Computed values

With r2SCAN, we obtain for InTi2N MAX phase a unit cell volume of 114.5 Å³ and a number of atoms in the cell of 8.
With r2SCAN, we obtain for ordered CaPtIn0.5Ga1.5 (Cm, No. 8) a unit cell volume of 319.5 Å³, a number of atoms in the cell of 16 and a volume per atom of 19.97 Å³.
Calculations on AuAsTe (Cm, No. 8) with LDA yield a cell volume V (Z = 4) of 277.4 Å³.
Calculations on RbK5S6 (Amm2, No. 38) with PET-OMAD-S (machine-learned potential) yield a cell volume of 725.8 Å³ and a number of formula units Z of 2.
Calculations on SnAu2Al2 (P3m1, No. 156) with PBEsol yield a volume of the unit cell (5 atoms) of 103.0 Å³ and a volume per atom of 20.60 Å³.
With rev-vdW-DF2, we obtain for InBi3S6 (P21/m, No. 11) a unit cell volume of 512.2 Å³ and a number of formula units Z of 2.
Calculations on RuAl2 (I4/mmm) with r2SCAN yield a unit cell volume of 82.32 Å³ and a number of atoms in the cell of 6.
Calculations on Al2InNAs2 (P1, No. 1) with PET-OMat-S (machine-learned potential) yield a unit-cell volume (Z = 1) of 119.0 Å³ and a volume per atom of 19.83 Å³.
Calculations on hexagonal-diamond Ge (P63/mmc) with GFN1-xTB (tight binding) yield a unit cell volume (4 atoms) of 97.37 Å³.
With rev-vdW-DF2, we obtain for Ge2BiSb3Te8 (Pm, No. 6) a unit cell volume (14 atoms) of 441.8 Å³.
Calculations on AlMn2YC (Cmcm, No. 63) with r2SCAN yield a volume of the conventional unit cell of 306.6 Å³, a number of atoms in the cell of 20 and a volume per atom of 15.33 Å³.
Calculations on In3Ru2Ti3 (P-62m, No. 189) with r2SCAN+D3(BJ)+SOC yield a volume of the conventional unit cell of 138.3 Å³ and a number of formula units Z of 1.
With HSE06, we obtain for Ni2CoTiGe2 (P4mm, No. 99) (remark: doubtful) a unit cell volume of 82.14 Å³ and a number of formula units Z of 1.
With HSE06, we obtain for Ru2Sb3 (R-3c, No. 167) a unit-cell volume (hexagonal axes) of 635.4 Å³ and a number of atoms in the cell of 30.
Calculations on Ni2CoMg3 (Fd-3m, No. 227) with r2SCAN yield a unit cell volume (96 atoms) of 1443 Å³.
With Vashishta (force field), we obtain for zinc-blende InP (F-43m) a conventional cell volume (Z = 4) of 202.1 Å³ and a volume per atom of 25.26 Å³.
With PBEsol, we obtain for PbGeCO (P3m1, No. 156) a unit cell volume (Z = 1) of 65.18 Å³ and a volume per atom of 16.30 Å³.
With r2SCAN+rVV10, we obtain for B20 CoSi a cell volume V of 83.72 Å³ and a number of formula units Z of 4.
With SevenNet-l3i5 (machine-learned potential), we obtain for AlScYLaO6 (R3, No. 146) a unit cell volume (hexagonal axes) of 362.6 Å³ and a number of formula units Z of 3.
With r2SCAN, we obtain for TiSi2O6 (C222, No. 21) a volume of the conventional unit cell of 280.2 Å³, a number of formula units Z of 2 and a volume per atom of 15.57 Å³.
With vdW-DF-cx, we obtain for CuAu-ordered AlCuSe2 a unit cell volume of 85.22 Å³, a number of atoms in the cell of 4 and a volume per atom of 21.30 Å³.
Calculations on PtBa (P63/mmc, No. 194) with SCAN+rVV10 yield a volume of the conventional unit cell of 117.9 Å³ and a number of formula units Z of 2.
With r2SCAN, we obtain for OsNdB4 (Pbam, No. 55) a cell volume V of 259.0 Å³ and a number of atoms in the cell of 24.
With r2SCAN, we obtain for Ti2HfCa3O9 (P-3m1, No. 164) a unit cell volume of 182.8 Å³ and a number of formula units Z of 1.
With r2SCAN+rVV10, we obtain for AlZn3SbTe3 (R3m, No. 160) a volume of the conventional unit cell (hexagonal axes, 24 atoms) of 683.5 Å³.
Calculations on Ni3CoSiGe (P-6m2, No. 187) with PBEsol yield a unit-cell volume (6 atoms) of 65.76 Å³.
Calculations on AlTi2N MAX phase with r2SCAN+rVV10 yield a volume of the unit cell of 104.0 Å³ and a number of atoms in the cell of 8.
With HSE06, we obtain for Cs2SnCl2At2 (I4/mmm) a cell volume (14 atoms) of 631.5 Å³.
With r2SCAN+rVV10, we obtain for Sc3Mg4Sb2N9 (C2/m, No. 12) a volume of the unit cell of 389.5 Å³, a number of atoms in the cell of 36 and a volume per atom of 10.82 Å³.
Calculations on YAuInAl4 (P4/mmm) with r2SCAN yield a cell volume V of 139.0 Å³ and a number of formula units Z of 1.
Calculations on FeLaO3 (Imma, No. 74) with PBEsol+U yield a volume of the conventional unit cell (20 atoms) of 242.9 Å³ and a volume per atom of 12.14 Å³.
Calculations on BiSbSeS2 (Pnma, No. 62) with vdW-DF-cx yield a conventional cell volume of 505.0 Å³ and a number of formula units Z of 4.